ordered RbAuI1.5Cl1.5 (space group #42) / BLYP+D3 / conventional cell volume (40 atoms) 1520 Å³